Task: estimate the r2SCAN+rVV10 result for Rb3Ce2PuSe6 (No. 12).
Answer: conduction-band density-of-states effective mass 12 m_0, conduction band effective density of states Nc at 300 K 1e+21 per cm³, spacing of the two lowest conduction bands in the spin channel of the CBM 0.06 eV, energy of the opposite-spin conduction band minimum above the CBM 0.79 eV, hole DOS effective mass 16 m_0 and Nv at 300 K 1.5e+21 per cm³